Calculated properties

r²SCAN+rVV10 run on Cs2LiScBi2 (space group Ibam) finished: conventional cell volume = 915.8 Å³, number of formula units Z = 4, volume per atom = 38.16 Å³